[MACE-MPA-0 (machine-learned potential)] GePb2O6 in C222: cell volume = 424.8 Å³, number of formula units Z = 2
[vdW-DF-C09] AlGaPSb in Pm: unit cell volume (8 atoms) = 197.9 Å³, volume per atom = 24.74 Å³
[PW91] Al2BaHfO6 in P4/mmm: unit cell volume (Z = 1) = 107.6 Å³
[HSE06+D3] C6H4O4 in P21/c: cell volume = 281.9 Å³, number of atoms in the cell = 28
[DFT-PBEsol] Cu5FCl4 in I4/mmm: cell volume = 311.9 Å³, number of formula units Z = 2, volume per atom = 15.60 Å³
[DFT (r2SCAN)] NbPtAu in P4/nmm: unit cell volume = 199.9 Å³, number of atoms in the cell = 12, volume per atom = 16.66 Å³
[DFT (r2SCAN)] Cu2FeSiS4 in Pmn21: unit cell volume (16 atoms) = 286.2 Å³, volume per atom = 17.89 Å³
[DFT-PBEsol] CGa2S in P63/mmc: unit cell volume = 103.7 Å³, number of atoms in the cell = 8
[DFT-PBEsol] full-Heusler AuBa2Sb: unit cell volume (16 atoms) = 532.7 Å³
[DFT-PBEsol] Al2CaO4 in P21/m: unit cell volume = 144.5 Å³, number of formula units Z = 2
[r²SCAN+SOC] B2Mo2Pt in Immm: volume of the conventional unit cell (10 atoms) = 114.4 Å³
[DFT-PBEsol] CN3Nb4 in P2/m: volume of the unit cell (8 atoms) = 84.38 Å³, volume per atom = 10.55 Å³
[DFT-PBEsol] Ag2Ni3Sn2 in Cm: unit cell volume = 227.2 Å³, number of atoms in the cell = 14
[r²SCAN+rVV10] AlSiP in P3m1: volume of the conventional unit cell (Z = 4) = 244.7 Å³
[r²SCAN+rVV10] Br2NdO2Pr in P4mm: unit cell volume = 123.2 Å³, number of atoms in the cell = 6, volume per atom = 20.53 Å³
[PET-OMat-S (machine-learned potential)] MoN2Nb in P63/mmc: volume of the conventional unit cell = 84.53 Å³, number of atoms in the cell = 8, volume per atom = 10.57 Å³
[r²SCAN+rVV10] Br2H2OSZr2 in Pm: cell volume (8 atoms) = 137.8 Å³, volume per atom = 17.22 Å³
[DFT (r2SCAN)] Sn2Ti in I4/mmm: volume of the conventional unit cell (Z = 2) = 136.9 Å³, volume per atom = 22.82 Å³
[DFT (r2SCAN)] MnNi8Ga7 in Pmmm: unit cell volume (Z = 1) = 191.4 Å³, volume per atom = 11.96 Å³
[DFT (r2SCAN)] Fe3S2Se4 in Pm: cell volume = 278.8 Å³, number of atoms in the cell = 18
[DFT (r2SCAN)] Cu2IrOsZn4 in Amm2: volume of the conventional unit cell = 208.3 Å³, number of formula units Z = 2, volume per atom = 13.02 Å³
[PBE+U] AlBi3EuSr2 in Cmce: unit cell volume = 2060 Å³, number of formula units Z = 8
[DFT-PBEsol] Na4C4P3N in Amm2: unit cell volume = 483.3 Å³, number of formula units Z = 2
[PET-OMAD-S (machine-learned potential)] AsGa4P3 in Amm2: unit-cell volume = 331.6 Å³, number of formula units Z = 2